First-principles data

Formula  Space group  Method  Fermi-level DOS projected onto Y 4d orbitals (per eV per Y atom)  Fermi-level DOS projected onto Pd 4d orbitals (per eV per Pd atom)  Fermi-level DOS projected onto Ga 4s orbitals (per eV per Ga atom)  Fermi-level DOS projected onto Ga 4p orbitals (per eV per Ga atom)
YPd2Ga  Pnma  r2SCAN  0.79  0.22  0.067  0.66